Simulation summary

stannite SnZnCu₂Se₄
functional: r²SCAN
mean phonon frequency: 142 cm-1
Debye temperature of the mean phonon frequency: 272 K
widest phonon gap: 17 cm-1
zero point energy: 26.3 meV/atom
isochoric specific heat at 298 K: 0.304 J/(g K)

CsBiSiS4 [P21/c]
functional: r2SCAN+rVV10
mean phonon frequency (Cs): 54 cm-1
mean phonon frequency (Bi): 73 cm-1
mean phonon frequency (Si): 394 cm-1
mean phonon frequency (S): 230 cm-1

CdAs₂ [Pna2₁]
functional: r2SCAN+rVV10
mean phonon frequency (Cd): 100 cm-1
mean phonon frequency (As): 174 cm-1

ZnY₂O₄ [C2/m]
functional: r²SCAN
mean phonon frequency (Y): 198 cm-1
mean phonon frequency (Zn): 169 cm-1
mean phonon frequency (O): 409 cm-1

Zn3CoO4 [Pmn21]
functional: r2SCAN+U
mean phonon frequency (Zn): 184 cm-1
mean phonon frequency (Co): 203 cm-1
mean phonon frequency (O): 448 cm-1

Ca₂SF₂ [P3̄m1]
functional: r²SCAN
mean phonon frequency (Ca): 207 cm-1
mean phonon frequency (S): 234 cm-1
mean phonon frequency (F): 248 cm-1

LiNbO3-type MgTiO3 [R3c]
functional: r²SCAN
mean phonon frequency (Mg): 326 cm-1
mean phonon frequency (Ti): 331 cm-1
mean phonon frequency (O): 450 cm-1

SnAuAgBaSe₄ [C2]
functional: r2SCAN+rVV10
mean phonon frequency (Ag): 80 cm-1
mean phonon frequency (Ba): 70 cm-1
mean phonon frequency (Au): 71 cm-1
mean phonon frequency (Sn): 143 cm-1
mean phonon frequency (Se): 137 cm-1

WNb₂Ba₄O₁₂ [R3m]
functional: r²SCAN
mean phonon frequency (Ba): 105 cm-1
mean phonon frequency (Nb): 254 cm-1
mean phonon frequency (W): 185 cm-1
mean phonon frequency (O): 402 cm-1

ordered In₀.₅Ga₀.₅Se₀.₅S₀.₅ [P3̄m1]
functional: r2SCAN+rVV10
mean phonon frequency (In): 122 cm-1
mean phonon frequency (Ga): 167 cm-1
mean phonon frequency (Se): 148 cm-1
mean phonon frequency (S): 252 cm-1

SnVO(PO4) [P-1]
functional: r2SCAN+U
mean phonon frequency (Sn): 112 cm-1
mean phonon frequency (V): 292 cm-1
mean phonon frequency (P): 633 cm-1
mean phonon frequency (O): 483 cm-1

C₁₀H₁₈N₂O₆Zn₂ [P2₁/c]
functional: r2SCAN+rVV10
mean phonon frequency (N): 796 cm-1
mean phonon frequency (H): 1707 cm-1
mean phonon frequency (Zn): 184 cm-1
mean phonon frequency (C): 874 cm-1
mean phonon frequency (O): 470 cm-1